Computed values

formula & space group & method & result \\
\hline
WAl$_{12}$ & Im$\bar{3}$, cubic & GGA-PBEsol & cell volume (Z = 2) 428.7 Å³ \\
Co$_5$Al$_2$In & Cmmm, orthorhombic & r²SCAN & cell volume 197.9 Å³; number of atoms in the cell 16 \\
La$_2$SnO$_2$S$_3$ & Cmc2$_1$, orthorhombic & r²SCAN & cell volume 665.0 Å³; number of atoms in the cell 32 \\
VNi$_6$In & P4/mmm, tetragonal & r²SCAN & cell volume (Z = 1) 93.51 Å³; volume per atom 11.69 Å³ \\
Cd5ZnSeS3Te2 & Cm & HSE & cell volume (Z = 2) 675.0 Å³ \\
HgC$_6$As & P3, trigonal & r2SCAN+rVV10 & cell volume (16 atoms) 205.9 Å³; volume per atom 12.87 Å³ \\
ZrPtPdIn & F-43m & SevenNet-0 (machine-learned potential) & cell volume 293.8 Å³; number of atoms in the cell 16 \\
HfSnS$_4$ & Cm, monoclinic & r²SCAN & cell volume 620.2 Å³; number of atoms in the cell 24 \\
Y$_3$ScO & Pm$\bar{3}$m, cubic & HSE & cell volume (Z = 1) 116.4 Å³ \\
Co$_2$ZnGa & P4/mmm, tetragonal & r²SCAN & cell volume (4 atoms) 47.04 Å³; volume per atom 11.76 Å³ \\
SrAl$_2$Ga$_2$S$_7$ & P$\bar{1}$, triclinic & HSE & cell volume (24 atoms) 590.6 Å³ \\
Nb$_2$W$_5$ & C2/m, monoclinic & GGA-PBEsol & cell volume 225.4 Å³; number of formula units Z 2 \\
CsCuCl$_2$ & I$\bar{4}$2d, tetragonal & GGA-PBE & cell volume (16 atoms) 470.9 Å³ \\
CdB$_4$Ga & Pmmm, orthorhombic & PET-MAD-S 1.6 (machine-learned potential) & cell volume (6 atoms) 63.04 Å³; volume per atom 10.51 Å³ \\
monoclinic ZrO$_2$ & P2$_1$/c, monoclinic & r2SCAN+rVV10 & cell volume 140.2 Å³; number of atoms in the cell 12; volume per atom 11.68 Å³ \\
Ag$_6$Al & C2/m, monoclinic & SG4 & cell volume (14 atoms) 229.8 Å³ \\
Cu(H$_3$PO$_4$)$_2$(H$_2$PO$_4$)$_2$ & P$\bar{1}$, triclinic & r2SCAN+U+rVV10 & cell volume 284.3 Å³; number of atoms in the cell 31; volume per atom 9.170 Å³ \\
Mn$_6$Ga$_5$ & C2/m, monoclinic & r²SCAN & cell volume (44 atoms) 651.2 Å³ \\
NbIn$_4$S$_2$ & P$\bar{3}$m1, trigonal & r2SCAN+rVV10 & cell volume (14 atoms) 322.7 Å³ \\
FeCuP & P4/nmm & rev-vdW-DF2 & cell volume 72.23 Å³; number of formula units Z 2 \\
WMoNi4 & C2/m & GGA-PBEsol & cell volume 143.4 Å³; number of atoms in the cell 12 \\
SrMg$_2$Cd$_2$ & I4/mmm, tetragonal & HSE & cell volume 280.2 Å³; number of atoms in the cell 10 \\
WCoPt$_2$ & I4/mmm, tetragonal & r²SCAN & cell volume 113.5 Å³; number of atoms in the cell 8 \\
In$_3$Ga$_3$Sb$_2$P$_4$ & Cm, monoclinic & r²SCAN & cell volume (24 atoms) 613.0 Å³ \\